Calculated properties

BeHg3S3Se (R3m) | GGA-PBEsol | cell volume (hexagonal axes) 559.1 Å³ | number of atoms in the cell 24 | volume per atom 23.30 Å³
AgBiS2 (R-3m) | GGA-PBE | cell volume (hexagonal axes) 270.7 Å³ | number of formula units Z 3
double perovskite La2CuRhO6 | r2SCAN meta-GGA | cell volume 244.6 Å³ | number of atoms in the cell 20 | volume per atom 12.23 Å³
Nb7Si (I4/mmm) | r2SCAN meta-GGA | cell volume 278.6 Å³ | number of atoms in the cell 16
Co2In3 (P-3m1) | AM05 | cell volume 85.37 Å³ | number of formula units Z 1
RbMg2AsSe (I-4m2) | r2SCAN+D3(BJ) | cell volume (10 atoms) 314.4 Å³
IrPd2NiGe2 (P-4m2) | vdW-DF-cx | cell volume 87.56 Å³ | number of formula units Z 1 | volume per atom 14.59 Å³
C10H9N3O2S (P-1) | r2SCAN+rVV10 | cell volume 491.0 Å³ | number of atoms in the cell 50
RuCoNi (Pmm2) | MACE-MPA-0 (machine-learned potential) | cell volume (Z = 2) 72.87 Å³
Ga2SiO (I-42d) | SevenNet-l3i5 (machine-learned potential) | cell volume 269.6 Å³ | number of atoms in the cell 16 | volume per atom 16.85 Å³
CuCrSe2 (R3m) | HSE06 hybrid DFT | cell volume (hexagonal axes) 231.6 Å³ | number of formula units Z 3
LiMgCuGa (F-43m) | r2SCAN meta-GGA | cell volume (16 atoms) 244.6 Å³
MgHfRuAu (F-43m) | r2SCAN meta-GGA | cell volume 272.2 Å³ | number of atoms in the cell 16 | volume per atom 17.01 Å³
ordered SnSe0.75S0.25 (Pmn2_1) | HSE06 hybrid DFT | cell volume (16 atoms) 459.4 Å³
Ca3Al2Ge4 (C2/m) | r2SCAN meta-GGA | cell volume (18 atoms) 398.8 Å³ | volume per atom 22.16 Å³
SiB12C2 (Cm) | r2SCAN meta-GGA | cell volume (Z = 2) 238.5 Å³ | volume per atom 7.950 Å³
Zn8As5P (F-43m) | r2SCAN meta-GGA | cell volume 1132 Å³ | number of formula units Z 4
Lu4Ni4Pb3 (Immm) | r2SCAN+rVV10 | cell volume 443.7 Å³ | number of atoms in the cell 22
Sc4HfN5 (Immm) | DFT-LDA | cell volume (20 atoms) 217.6 Å³ | volume per atom 10.88 Å³
Cs2LaSb4O12F (R-3) | r2SCAN+rVV10 | cell volume (hexagonal axes) 1036 Å³ | number of formula units Z 3
Heusler FeCo2Ge | GGA-PBE | cell volume (16 atoms) 189.7 Å³
Cs2NiPt3Ge4 (C222) | GGA-PBEsol | cell volume 473.0 Å³ | number of formula units Z 2
Ti5Ta (P-1) | OFR2 | cell volume 102.5 Å³ | number of formula units Z 1 | volume per atom 17.08 Å³
Sr3Pb5O8 (Cm) | MACE-MPA-0 (machine-learned potential) | cell volume (32 atoms) 604.1 Å³ | volume per atom 18.88 Å³
Hg3Zn4Se7 (I-4m2) | Stillinger-Weber (force field) | cell volume 698.6 Å³ | number of atoms in the cell 28 | volume per atom 24.95 Å³
Cs2PtF6 (Fm-3m) | HSE06 hybrid DFT | cell volume 771.7 Å³ | number of atoms in the cell 36
Th2AsON (P3m1) | HSE06 hybrid DFT | cell volume 98.55 Å³ | number of atoms in the cell 5
NaAs2O3Cl (R3m) | r2SCAN+rVV10 | cell volume (hexagonal axes, Z = 3) 358.9 Å³ | volume per atom 17.09 Å³
Li3In (Fm-3m) | GGA-PBEsol | cell volume 283.7 Å³ | number of atoms in the cell 16
Cs5CuAs2 (R-3m) | r2SCAN meta-GGA | cell volume (hexagonal axes, 24 atoms) 942.4 Å³ | volume per atom 39.27 Å³
Ti2O3(CNO)2 (C2/m) | r2SCAN+rVV10 | cell volume 290.2 Å³ | number of atoms in the cell 22
Fe5Ge3 (Im-3m) | r2SCAN meta-GGA (remark: doubtful) | cell volume 198.5 Å³ | number of atoms in the cell 16